DFT results

Zr2MnB6 (space group No. 55) was studied in DFT (r2SCAN), where its calculated density equals 5.91 g/cc, its decomposition energy ΔEd (compound minus competing phases) equals 17 meV per atom, its cohesive energy (E_coh) equals 6.56 eV atom⁻¹ and its density of states at the Fermi energy equals 0.15 per eV per atom. Within DFT (r2SCAN), LaPtZn (space group No. 187) is found to have a calculated density of 9.834 g/cc, an average nearest-neighbor distance ⟨dNN⟩ of 2.782 Å, a lattice parameter a of 4.425 Å, a lattice parameter c of 3.976 Å and a Pt-site bond length averaged over the 3 nearest neighbours of 2.555 Å. HfCoAl2 (space group No. 63) was studied in DFT (r2SCAN), where its calculated density equals 7.93 g/cc, its decomposition energy ΔEd (compound minus competing phases) equals 20 meV per atom, its cohesive energy (E_coh) equals 5.08 eV atom⁻¹ and its density of states at the Fermi energy equals 0.45 per eV per atom. Ga3F8 (space group C2/c) was studied in DFT (r2SCAN), where its calculated density equals 4.54 g/cc, its decomposition energy ΔEd (compound minus competing phases) equals 26 meV per atom and its cohesive energy (E_coh) equals 4.16 eV atom⁻¹. Within rev-vdW-DF2, PoTeSe (space group Cmc21) is found to have a calculated density of 6.37 g/cc and a decomposition energy ΔEd (compound minus competing phases) of 100 meV per atom. Within DFT (r2SCAN), Ba3Ca3IrGa2 (space group No. 189) is found to have a calculated density of 4.79 g/cc, a cohesive energy (E_coh) of 3.00 eV atom⁻¹ and a density of states at the Fermi energy of 0.737 per eV per atom. Within DFT (r2SCAN), Li4LaP2 (space group No. 166) is found to have a calculated density of 3.18 g/cc, a decomposition energy ΔEd (compound minus competing phases) of 10 meV per atom, a cohesive energy (E_coh) of 3.41 eV atom⁻¹ and a density of states at the Fermi energy of 0.28 per eV per atom. Within DFT (r2SCAN), BaSi2O2N2 (space group No. 36) (remark: elastically unstable) is found to have a calculated density of 4.53 g/cc. Co3TiS5 (space group No. 14) (NM calculation) was studied in r²SCAN+rVV10, where its calculated density equals 4.96 g/cc, its cohesive energy (E_coh) equals 4.71 eV atom⁻¹ and its density of states at the Fermi energy equals 0.519 per eV per atom. Mg2HgS3 (space group Cmc21) was studied in r²SCAN+rVV10, where its calculated density equals 4.08 g/cc, its decomposition energy ΔEd (compound minus competing phases) equals 53 meV per atom and its cohesive energy (E_coh) equals 3.43 eV atom⁻¹. Within DFT (r2SCAN), In2MoO6 (space group No. 15) is found to have a calculated density of 6.26 g/cc, a decomposition energy ΔEd (compound minus competing phases) of 34 meV per atom and a cohesive energy (E_coh) of 4.99 eV atom⁻¹. Within DFT (r2SCAN), Ra2ZrSnO6 (space group No. 225) (+2% isotropic strain within the (001) plane) is found to have a calculated density of 8.212 g/cc, an average nearest-neighbor distance ⟨dNN⟩ of 2.283 Å, a minimum first-shell distance around Ra of 2.988 Å, a longest Ra bond length in the first coordination shell of 3.036 Å and an ε⊥ (normal to the (001) plane) of -1.273 %. CsYTe2 (space group No. 166) was studied in r²SCAN+rVV10, where its calculated density equals 5.09 g/cc, its decomposition energy ΔEd (compound minus competing phases) equals -88 meV per atom and its cohesive energy (E_coh) equals 4.20 eV atom⁻¹. LiMnAu6 (space group No. 225) was studied in DFT (r2SCAN), where its calculated density equals 15.40 g/cc, its decomposition energy ΔEd (compound minus competing phases) equals 18 meV per atom, its cohesive energy (E_coh) equals 3.45 eV atom⁻¹ and its density of states at the Fermi energy equals 0.35 per eV per atom. Y24Cu7CoO48 (space group No. 2) was studied in r²SCAN+U, where its calculated density equals 5.49 g/cc and its decomposition energy ΔEd (compound minus competing phases) equals 35 meV per atom. Within OFR2, Hf2Ti2RuIr3 (space group Amm2) is found to have a calculated density of 14.61 g/cc and a density of states at the Fermi energy of 0.44 per eV per atom.